Simulation summary

We ran DFT (PBE) on NiIrMo6 in Pm-3 and found that its unit-cell volume (Z = 1) is 120.5 Å³.
When C15 V2Zr is calculated with optB86b-vdW, the unit-cell volume is 388.1 Å³ and the number of formula units Z is 8.
We ran DFT (PBEsol) on Al2ScLaO6 in Imm2 and found that its unit-cell volume is 204.2 Å³ and its number of formula units Z is 2.
We ran SevenNet-0 (machine-learned potential) on Cu2NiLa in R-3m and found that its unit-cell volume (hexagonal axes, Z = 3) is 217.8 Å³.
When Ag4AsH in R-3m is calculated with PET-MAD-S 1.6 (machine-learned potential), the unit-cell volume (hexagonal axes, Z = 3) is 285.9 Å³.
We ran r²SCAN+rVV10 on Ga2AsSe4 in P4/nnc and found that its unit-cell volume is 696.6 Å³, its number of atoms in the cell is 28 and its volume per atom is 24.88 Å³.
When Fe7Nb4Si in P-3m1 is calculated with r²SCAN+rVV10, the unit-cell volume is 160.9 Å³ and the number of atoms in the cell is 12.
We ran DFT (PBEsol) on SnPbPd5 in R3m and found that its unit-cell volume (hexagonal axes, 21 atoms) is 377.6 Å³.
We ran DFT (PBEsol) on MnLiNaO2 in I212121 and found that its unit-cell volume (Z = 4) is 227.0 Å³.
We ran r2SCAN meta-GGA on Sb2ScAlO6 in R3m and found that its unit-cell volume (hexagonal axes, Z = 3) is 390.6 Å³.
We ran SevenNet-0 (machine-learned potential) on Sn4Rh3 in P-1 and found that its unit-cell volume is 142.4 Å³, its number of atoms in the cell is 7 and its volume per atom is 20.34 Å³.
When Ag2LaCd in R-3m is calculated with PET-OMAD-S (machine-learned potential), the unit-cell volume (hexagonal axes) is 281.3 Å³ and the number of formula units Z is 3.
When Zn2Rh4MnZr in P4/mmm is calculated with r2SCAN meta-GGA, the unit-cell volume (8 atoms) is 115.5 Å³.
We ran r²SCAN+rVV10 on La3GeP in Pmmn and found that its unit-cell volume (10 atoms) is 294.4 Å³.
When LiInS2 in Pna21 is calculated with PBE0, the unit-cell volume (16 atoms) is 365.4 Å³.
When NiCoGeSi in Pmmm is calculated with rSCAN, the unit-cell volume is 45.76 Å³, the number of formula units Z is 1 and the volume per atom is 11.44 Å³.
When Ru3AlHf2 in P-3m1 is calculated with DFT-LDA, the unit-cell volume is 90.25 Å³ and the number of formula units Z is 1.
When Cu4Ni2PtCo in I4mm is calculated with r2SCAN meta-GGA, the unit-cell volume is 188.2 Å³ and the number of atoms in the cell is 16.
When CuSiB6 in Pbca is calculated with HSEsol, the unit-cell volume is 558.1 Å³ and the number of formula units Z is 8.
We ran r²SCAN+rVV10 on LiCs2AsO4 in Cmc21 and found that its unit-cell volume (Z = 4) is 584.3 Å³.
When CuLaMgP2 in P3m1 is calculated with HSE06 hybrid DFT, the unit-cell volume (Z = 1) is 103.2 Å³.
When NaBiP2Se6 in P21 is calculated with r2SCAN meta-GGA, the unit-cell volume is 525.0 Å³, the number of atoms in the cell is 20 and the volume per atom is 26.25 Å³.
When VPt3Se2Te6 in P3m1 is calculated with rVV10, the unit-cell volume (Z = 1) is 311.6 Å³.
We ran r²SCAN+rVV10 on RbK2InSb2 in Ibam and found that its unit-cell volume is 982.6 Å³ and its number of formula units Z is 4.